Task: estimate the r2SCAN meta-GGA result for CuGaO (C2/m).
Answer: total magnetic moment per formula unit 0.00 μB

Q: What does r2SCAN meta-GGA give for TiBBi (Cmcm)?
A: The total spin moment is 0.00 μB/formula unit.

Q: What does r2SCAN meta-GGA give for Nb2SiBAs2 (P-4m2)?
A: The total magnetic moment is 0.00 μB per formula unit.

Task: estimate the DFT-LDA result for Heusler TiCo$_2$Al.
Answer: net magnetic moment 0.69 μB/formula unit

Task: estimate the r2SCAN+rVV10 result for CdAg$_2$VS$_4$ (I$\bar{4}$) (remark: another spin order may be lower).
Answer: total moment μ$_{tot}$ 1.00 μB per formula unit

Q: What does r2SCAN meta-GGA give for K2BaPu2O7 (I4/mmm)?
A: The magnetic moment is 0.00 μB/formula unit.

Q: What does DFT (PBEsol) give for Ti3MoRuCo (P4mm)?
A: The total spin moment per formula unit is 0.24 μB.

Q: What does r2SCAN meta-GGA give for MgCu (Pm$\bar{3}$m)?
A: The magnetic moment per formula unit is 0.00 μB.

Task: estimate the r2SCAN meta-GGA result for Mn$_2$Co (Imma).
Answer: total moment μ$_{tot}$ 4.96 μB per formula unit

Q: What does DFT (PBE) give for CdFeSTe (Pmmm)?
A: The total magnetic moment is 0.00 μB/formula unit.

Q: What does r2SCAN+rVV10 give for rock salt lanthanum antimonide (Fm$\bar{3}$m)?
A: The total magnetic moment is 0.00 μB/formula unit.

Q: What does SOGGA give for PbMn$_2$Cl$_6$ (P$\bar{3}$1m) (remark: other calculations of this phase find no net moment)?
A: The net magnetic moment is 10.00 μB/formula unit.

Q: What does DFT (PBEsol) give for Sc$_3$CoC$_4$ (Immm)?
A: The total magnetic moment per formula unit is 0.00 μB.

Task: estimate the r2SCAN meta-GGA result for V$_{12}$PtGa$_3$ (Pmmm).
Answer: total magnetic moment 0.00 μB/formula unit

Q: What does r2SCAN+U give for CrGe$_2$O$_6$ (Pmn2$_1$) (remark: the magnetic order is undecided)?
A: The total magnetic moment is 2.00 μB per formula unit.

Q: What does r2SCAN+rVV10 give for Na$_6$OTe$_2$ (Fm$\bar{3}$m)?
A: The magnetic moment is 0.00 μB per formula unit.